{"formula": "rhombohedral ZnPtSr2", "sg": "R3m, No. 160", "xc": "DFT-r2SCAN", "volume of the unit cell (hexagonal axes, Z = 3) [Å³]": 398.9}
{"formula": "cubic ordered NaIn0.5Ga0.5", "sg": "F-43m, No. 216", "xc": "DFT-PBEsol", "volume of the unit cell (16 atoms) [Å³]": 354.7}
{"formula": "Sr3Bi2Se6", "sg": "R-3m", "xc": "r2SCAN+D3(BJ)", "cell volume V (hexagonal axes) [Å³]": 981.0, "number of formula units Z": 3, "volume per atom [Å³]": 29.73}
{"formula": "orthorhombic Be2RbPH2", "sg": "Cmcm, No. 63", "xc": "DFT-r2SCAN", "cell volume [Å³]": 389.3, "number of atoms in the cell": 24}